CsNiPb4 (I4/mcm) | DFT (r2SCAN) | unit cell volume (24 atoms) 812.2 Å³ | volume per atom 33.84 Å³
orthorhombic Hg2SeTe (Pmmn) | DFT (r2SCAN) | conventional cell volume 208.5 Å³ | number of atoms in the cell 8
Li2CdPbO4 (I-42m) | SevenNet-0 (machine-learned potential) (remark: doubtful: it relaxed to a cell whose proportions differ from the given one's by over 8%) | unit-cell volume (Z = 2) 224.3 Å³
KNa2ScBr6 (R3) | r2SCAN+rVV10 | cell volume (hexagonal axes, Z = 3) 921.6 Å³
orthorhombic Lu4S3O4 (Amm2) | hybrid DFT (HSE06) | volume of the conventional unit cell 352.8 Å³ | number of atoms in the cell 22
orthorhombic AlZn2Ag3 (Cmmm) | r2SCAN+D3(BJ)-ATM+SOC | conventional cell volume 185.5 Å³ | number of formula units Z 2 | volume per atom 15.46 Å³
tetragonal Al8Ga2CuAgS16 (I-4m2) | hybrid DFT (HSE06) | cell volume V 1190 Å³ | number of atoms in the cell 56
monoclinic Co6Rh3IrRu4 (Pm) | PET-OMat-S (machine-learned potential) | unit cell volume (14 atoms) 180.6 Å³
monoclinic BaPbAl4O14B4 (P21/m) | DFT (r2SCAN) | unit cell volume (Z = 2) 603.8 Å³
tetragonal Ga2AgAsTe2 (I-4m2) | DFT (PBEsol) (remark: doubtful: it relaxed to a cell whose proportions differ from the given one's by over 8%) | unit cell volume (Z = 2) 329.5 Å³
monoclinic Nb9O25P (C2) | r2SCANh | conventional cell volume 931.0 Å³ | number of formula units Z 2
trigonal Cu2CaSrAs2 (P-3m1) | DFT (r2SCAN) | cell volume V 126.2 Å³ | number of formula units Z 1
Mn2Co2Al7 (C2/m) | DFT (r2SCAN) | unit cell volume 300.1 Å³ | number of atoms in the cell 22
inverse Heusler Mn2RuSi (F-43m) | DFT (PBE) (remark: doubtful) | volume of the conventional unit cell (16 atoms) 193.5 Å³
sphalerite-type CdSe | r2SCAN+rVV10 | volume of the conventional unit cell 227.0 Å³ | number of atoms in the cell 8
cubic SnMgCa (F-43m) | DFT (r2SCAN) | volume of the conventional unit cell 363.0 Å³ | number of atoms in the cell 12
orthorhombic MoZrPBr (Pmm2) | PBE+D3(BJ) | unit cell volume 73.83 Å³ | number of atoms in the cell 4
hexagonal Zr4N2SbS (P-6m2) | hybrid DFT (HSE06) | cell volume V (8 atoms) 127.4 Å³ | volume per atom 15.93 Å³
monoclinic Te (C2/m) | PBE+D3(BJ) | conventional cell volume (6 atoms) 188.1 Å³
Rb2ClBr (P4/mmm) | DFT (PBEsol) | unit cell volume 125.9 Å³ | number of atoms in the cell 4 | volume per atom 31.47 Å³
orthorhombic YSCl (Pmmn) | rev-vdW-DF2 | unit cell volume 158.3 Å³ | number of formula units Z 2 | volume per atom 26.38 Å³
orthorhombic Pd3Ti (Pmmn) | PET-OMat-S (machine-learned potential) | unit-cell volume 121.3 Å³ | number of atoms in the cell 8
CsHgAlCl6 (P312) | SCAN | volume of the conventional unit cell (9 atoms) 288.7 Å³
rhombohedral TiBaF6 (R-3m) | DFT (r2SCAN) | conventional cell volume (hexagonal axes, Z = 3) 343.2 Å³